Calculated properties

Crystal  Symmetry  Method  Elastic stiffness coefficient c33 [GPa]  Elastic stiffness coefficient c44 [GPa]  Hill-averaged Poisson ratio  Empirically estimated Vickers hardness [GPa]  Longitudinal sound velocity v_l (polycrystalline) [km s⁻¹]  Speed of sound (shear waves, polycrystal) [km s⁻¹]
GaBP2  No. 156  DFT (LDA)  325.3  70.06  0.204  12.99  7.732  4.717